First-principles data

We ran r²SCAN+rVV10 on monoclinic InUI₆ [C2/m] and found that its net magnetization is 0.10 T and its spin polarization at the Fermi level is 80 %. When monoclinic NaV₂O₄ [C2/c] is calculated with r²SCAN+U, the net magnetization is 0.42 T. When monoclinic Na₂Ca₂NpO₆ [C2/m] is calculated with r²SCAN, the net magnetization is 0.071 T. We ran r²SCAN on tetragonal CrFe₂Pd₉ [P4/mmm] and found that its net magnetization is 0.37 T and its spin polarization at the Fermi level is -58 %.